Y5Rh4Cu in P4/mmm by r2SCAN => wavelength (dip in reflectance) 480 nm, reflectance (dip in reflectance) 34 %
SrHfN2 in P4/nmm, at 600 K by r2SCAN => cubic forces at classical thermal displacements percent of harmonic 19, four phonon percent of heat carrying phonons scattering 23, tunnelling percent of conductivity 10
UFeAs2 in P4/nmm by r2SCAN => formation energy -0.69 eV per atom
Rb₃Zn₂VF₉ in No. 164 by r2SCAN+U => electrons per atom (filled shells, Rb 4p) 6.0, band centre from the valence band top (filled shells, Rb 4p) -10.98 eV, electrons per atom (filled shells, Zn 3d) 10, band centre from the valence band top (filled shells, Zn 3d) -6.59 eV, electrons per atom (filled shells, V 3d) 3.4, band centre from the valence band top (filled shells, V 3d) -0.69 eV
TlPbFeF6 in P3 by HSE06 => sizes of the largest moments within atomic spheres (Fe) 4.10 μB
W5P4 in I4/m by r2SCAN => calculated band gap 0.00 eV
EuRuGa in No. 129 by r2SCAN => electrons per atom (filled shells, Eu 5d) 1.6, band centre from the Fermi level (filled shells, Eu 5d) -2.43 eV, electrons per atom (filled shells, Eu 4f) 6.8, band centre from the Fermi level (filled shells, Eu 4f) -0.36 eV, electrons per atom (filled shells, Ru 4d) 7.4, band centre from the Fermi level (filled shells, Ru 4d) -1.81 eV
LaSi₂ on SiGe(110) by r2SCAN with HSE06 band edges => electron barrier 0.898 eV, hole barrier 0.136 eV
Ca2HfZrO6 in P21/c, at 300 K by r2SCAN => median free path (heat carriers) 38 nm, median speed (heat carriers) 3.4 km/s, median lifetime (heat carriers) 8.0 ps
GdPS4 in I41/acd, at 300 K by r2SCAN => frequency below which heat is carried in 100 nm grains (50%) 37 cm-1, frequency below which heat is carried in 100 nm grains (90%) 82 cm-1
CuSiSO₂ in No. 26, under 2 GPa by r2SCAN+rVV10 => density of states within about 0.2 eV of the Fermi level 0.294 states/eV per atom, spin polarisation near the Fermi level -72.37 %
Ba₃AgGa₂ in No. 65 by r2SCAN => volume 33.9 Å³ per atom
wurtzite CdO in No. 186, ε_[1-100] = -1%, uniaxial by HSE06 => calculated band gap 0.86 eV [expt.: unstrained CdO (Fm-3m): optical gap = 2.1 eV (mostly optical gaps, may exceed electronic gap)]
Mo2Ni6Ir in Fmmm by r2SCAN => electrons per atom (filled shells, Mo 4d) 5.3, band centre from the Fermi level (filled shells, Mo 4d) -3.40 eV, electrons per atom (filled shells, Ni 3d) 8.8, band centre from the Fermi level (filled shells, Ni 3d) -2.08 eV, electrons per atom (filled shells, Ir 5d) 7.9, band centre from the Fermi level (filled shells, Ir 5d) -4.10 eV
W₃Au in No. 223, ε_[111] = -1.6%, uniaxial by HSE06 => calculated band gap 0.00 eV
YAl₇N₈ in No. 8, vacant N site (Va_N), Wyck. 2a, frac. coords. 0.7 0 0.01, most defect-favoring growth limit by r2SCAN with HSE06 band edges (remark: further charges may be stable) => formation energy with Fermi level at valence band top (charge -3) 16.89 eV